DFT results

Q: What does DFT-r2SCAN give for tetragonal ZrNi₈ intermetallic in I4/mmm?
A: The net spin moment is 0.4 μ_B/atom.

Task: estimate the DFT-r2SCAN result for orthorhombic Ag1 Mg1 O4 P1 in Cmcm.
Answer: net spin moment 0.0 μ_B/atom

Q: What does DFT-r2SCAN give for trigonal La₆MnSn₂S₁₄ (lanthanum manganese tin sulfide) in P3 (remark: the magnetic order is undecided)?
A: The net spin moment is 0.2 μ_B/atom.

Q: What does DFT-r2SCAN give for orthorhombic La₃SnSi (lanthanum tin silicide) in Cmmm?
A: The net spin moment is 0.0 μ_B/atom.